According to DFT-r2SCAN, rhombohedral Pa6NpN12 in R-3 has a ΔHf of -1.9 eV atom⁻¹.